Computed values

Calculations on AuPtK<sub>5</sub>O<sub>2</sub> (P4/mmm, #123) with revTPSS yield a volume of the unit cell (Z = 1) of 262.1 Å³.
With r2SCAN meta-GGA, we obtain for Sn<sub>33</sub>AuBa<sub>3</sub> (R3m, #160) a unit cell volume (hexagonal axes, 111 atoms) of 4251 Å³ and a volume per atom of 38.30 Å³.
Calculations on WTi<sub>2</sub>Ge<sub>2</sub> (P4/mbm, #127) with HSEsol yield a cell volume of 149.8 Å³ and a number of formula units Z of 2.
Calculations on KRhBr6 (R-3) with BEEF-vdW yield a unit cell volume (hexagonal axes) of 739.6 Å³ and a number of formula units Z of 3.
Calculations on ordered Zr<sub>0.4</sub>Ti<sub>0.6</sub>C (Immm, #71) with DFT (PBEsol) yield a unit cell volume (20 atoms) of 221.5 Å³.
With DFT (PBEsol), we obtain for NiLi<sub>2</sub>Si (F-43m, #216) a unit cell volume (16 atoms) of 179.4 Å³ and a volume per atom of 11.21 Å³.
With DFT (PBE), we obtain for InAgAu<sub>3</sub> (P3m1, #156) a cell volume V (Z = 1) of 105.1 Å³.
Calculations on Sr3Al2O6 (I4/mmm) with PBE0 yield a cell volume of 282.5 Å³ and a number of formula units Z of 2.
Calculations on Si<sub>3</sub>C<sub>2</sub>Ge (I-4m2, #119) with DFT-LDA yield a volume of the conventional unit cell of 155.8 Å³ and a number of formula units Z of 2.
With rev-vdW-DF2, we obtain for NaHSe (sodium hydrogen selenide) (P2<sub>1</sub>/m, #11) a conventional cell volume of 116.2 Å³ and a number of formula units Z of 2.
Calculations on MgCu2SnTe4 (I-42m) with r2SCAN meta-GGA yield a cell volume (16 atoms) of 479.5 Å³ and a volume per atom of 29.97 Å³.
With PET-OMat-S (machine-learned potential), we obtain for Ni<sub>3</sub>Ba (R-3m, #166) a unit-cell volume (hexagonal axes) of 235.7 Å³, a number of formula units Z of 3 and a volume per atom of 19.64 Å³.
Calculations on RuZrTi<sub>2</sub>N<sub>4</sub> (P-6m2, #187) with r2SCAN meta-GGA yield a volume of the unit cell (8 atoms) of 83.94 Å³ and a volume per atom of 10.49 Å³.
Calculations on Pd<sub>2</sub>Sr<sub>3</sub>Si<sub>4</sub> (C2/m, #12) with r2SCAN meta-GGA yield a volume of the unit cell (18 atoms) of 420.8 Å³ and a volume per atom of 23.38 Å³.
With r2SCAN meta-GGA, we obtain for In<sub>3</sub>Ga<sub>2</sub>N<sub>5</sub> (I4/mmm, #139) a unit cell volume of 230.5 Å³ and a number of formula units Z of 2.
With DFT (PBEsol), we obtain for AlW<sub>3</sub> (P4/mmm, #123) a unit cell volume (Z = 1) of 61.50 Å³.
With r2SCAN meta-GGA, we obtain for Zn<sub>3</sub>Pd<sub>4</sub>Fe (P4/mmm, #123) a unit cell volume (8 atoms) of 111.1 Å³.
With r2SCAN meta-GGA, we obtain for AlMn<sub>7</sub>Sc<sub>4</sub> (P-3m1, #164) a cell volume V of 169.0 Å³, a number of formula units Z of 1 and a volume per atom of 14.08 Å³.
With r2SCAN meta-GGA, we obtain for CoFe<sub>6</sub>Ge (P4/mmm, #123) a unit cell volume (8 atoms) of 94.96 Å³.
Calculations on HgCdBeSe<sub>3</sub> (P3m1, #156) with PET-OMat-S (machine-learned potential) yield a unit cell volume (6 atoms) of 154.7 Å³ and a volume per atom of 25.79 Å³.
Calculations on RbAuH2F8 (C2/m) with r²SCAN+rVV10 yield a conventional cell volume of 342.7 Å³ and a number of atoms in the cell of 24.
With DFT (PBEsol), we obtain for Ir<sub>4</sub>Sb<sub>3</sub>AsSe<sub>4</sub> (R3, #146) a unit cell volume (hexagonal axes) of 690.2 Å³ and a number of atoms in the cell of 36.
With r2SCAN meta-GGA, we obtain for delafossite silver aluminum oxide (R-3m, #166) a unit cell volume (hexagonal axes, Z = 3) of 132.1 Å³.
Calculations on ZnAu<sub>5</sub>La (I-4m2, #119) with r2SCAN meta-GGA yield a volume of the conventional unit cell (14 atoms) of 273.9 Å³.